Computed values

K2TlAsF6 [R3]
functional: r2SCAN meta-GGA
remark: doubtful: two programs disagree under PBEsol
lattice parameter c: 14.66 Å